## C22H3 (No. 2), carriers: holes
HSE06 hybrid DFT results
HSE06 minimum direct VB1–VB2 splitting near the VBM: 0.25 eV
HSE06 in-plane m*h,max/m*h,min: 8.4
smaller eigenvalue of the HSE06 in-plane hole effective mass tensor: 0.07 m0